Calculated properties

The (111) surface of TmWO4Cl (space group P-1) (ending in Tm over O, from the bulk band edges) was studied in r²SCAN (remark: 4f levels left out), where its surface ionisation energy equals 6.97 eV.
a (101̄7)-oriented ilmenite-type ZnSnO₃ surface (terminated by O over ZnO and SnO, from the bulk band edges) was studied in HSE06, where its surface ionisation energy equals 8.52 eV.
Within r²SCAN, a (001)-oriented baddeleyite-type NbON surface (terminated by N over O, from the bulk band edges) is found to have a surface ionisation energy of 7.13 eV.
Within r²SCAN, the (110) surface of LiPN2 (space group I-42d) is found to have a surface ionisation energy of 6.32 eV.
A sheet of WReS4 (space group P-1) (1 layer) was studied in TM, where its surface ionisation energy equals 5.73 eV.
Within r²SCAN+rVV10, the (10-1) surface of Au3F8 (space group P21/c) (ending in F over AuF2, F and Au, from the bulk band edges) is found to have a surface ionisation energy of 8.31 eV.
a (001)-oriented Zn₂Sn₂Sb₃N surface (space group C2, No. 5) was studied in r²SCAN, where its surface ionisation energy equals 4.56 eV.
Within r²SCAN+rVV10, the (10-14) surface of NaYS2 (space group R-3m) is found to have a surface ionisation energy of 5.42 eV.